Simulation summary

Calculations on ScAgGa (space group Imm2) with r2SCAN yield a spectral width of the hyperbolic regime of 0.03 eV and a mean imaginary dielectric constant ε₂ due to interband transitions at wavelengths of 800 to 2500 nm of 32.
Calculations on IrPtAl2 (space group P4/mmm) with r2SCAN yield a spectral width of the hyperbolic regime of 0.00 eV and a mean imaginary dielectric constant ε₂ due to interband transitions at wavelengths of 800 to 2500 nm of 25.
With r2SCAN, we obtain for PdIr3Sr2Ge4 (space group P-4m2) a spectral width of the hyperbolic regime of 0.00 eV and a mean imaginary dielectric constant ε₂ due to interband transitions at wavelengths of 800 to 2500 nm of 45.
With r2SCAN, we obtain for InPt2Ca8 (space group C2/m) a spectral width of the hyperbolic regime of 0.00 eV and a mean imaginary dielectric constant ε₂ due to interband transitions at wavelengths of 800 to 2500 nm of 32.
With r2SCAN+rVV10, we obtain for PbCl3 (space group Pmmn) a spectral width of the hyperbolic regime of 2.67 eV and a mean imaginary dielectric constant ε₂ due to interband transitions at wavelengths of 800 to 2500 nm of 0.02.
With r2SCAN, we obtain for Y2NiIn3 (space group Pmm2) a spectral width of the hyperbolic regime of 0.00 eV and a mean imaginary dielectric constant ε₂ due to interband transitions at wavelengths of 800 to 2500 nm of 27.
With r2SCAN, we obtain for In3Au6Ca2 (space group Cmmm) a spectral width of the hyperbolic regime of 0.00 eV and a mean imaginary dielectric constant ε₂ due to interband transitions at wavelengths of 800 to 2500 nm of 43.
With r2SCAN, we obtain for La4Ni2In3 (space group P2/m) a spectral width of the hyperbolic regime of 0.00 eV and a mean imaginary dielectric constant ε₂ due to interband transitions at wavelengths of 800 to 2500 nm of 38.
With r2SCAN, we obtain for Sc2MgAl (space group P4/mmm) a spectral width of the hyperbolic regime of 0.00 eV and a mean imaginary dielectric constant ε₂ due to interband transitions at wavelengths of 800 to 2500 nm of 17.
With r2SCAN, we obtain for Ni3As (space group Cmcm) a spectral width of the hyperbolic regime of 0.00 eV and a mean imaginary dielectric constant ε₂ due to interband transitions at wavelengths of 800 to 2500 nm of 50.
With r2SCAN, we obtain for Y8GeP3Se4 (space group R-3m) a spectral width of the hyperbolic regime of 0.00 eV and a mean imaginary dielectric constant ε₂ due to interband transitions at wavelengths of 800 to 2500 nm of 1.6.
Calculations on RuZr6Si2 (space group P-62m) with r2SCAN yield a spectral width of the hyperbolic regime of 0.00 eV and a mean imaginary dielectric constant ε₂ due to interband transitions at wavelengths of 800 to 2500 nm of 46.
Calculations on HfZr2Pd5 (space group Pbam) with r2SCAN yield a spectral width of the hyperbolic regime of 0.00 eV and a mean imaginary dielectric constant ε₂ due to interband transitions at wavelengths of 800 to 2500 nm of 39.
Calculations on Pt2ZnO6 (space group P-31m) with r2SCAN yield a spectral width of the hyperbolic regime of 0.00 eV and a mean imaginary dielectric constant ε₂ due to interband transitions at wavelengths of 800 to 2500 nm of 8.7.
With r2SCAN, we obtain for Pt12AgIn3 (space group P4/mmm) a spectral width of the hyperbolic regime of 0.00 eV and a mean imaginary dielectric constant ε₂ due to interband transitions at wavelengths of 800 to 2500 nm of 52.
With r2SCAN, we obtain for Cu2ZrHf (space group P4/mmm) a spectral width of the hyperbolic regime of 0.00 eV and a mean imaginary dielectric constant ε₂ due to interband transitions at wavelengths of 800 to 2500 nm of 39.